[strained cells' stresses (r²SCAN+rVV10)] ZnAg2GeTe4 in Pc, No. 7: longitudinal elastic constant supplied to AMSET = 70 GPa
[strained cells' stresses (r²SCAN+rVV10)] Cd2HgTe3 in Cmc2_1, No. 36: longitudinal elastic constant supplied to AMSET = 60 GPa
[strained cells' stresses (r²SCAN)] CuAsTeSe in P2_1/c, No. 14, temperature: 600, bands: hse06, carriers: holes, doping: 19: longitudinal elastic constant supplied to AMSET = 39 GPa
[strained cells' stresses (r²SCAN)] ZnCu2SiSe3S in Cm, No. 8: longitudinal elastic constant supplied to AMSET = 120 GPa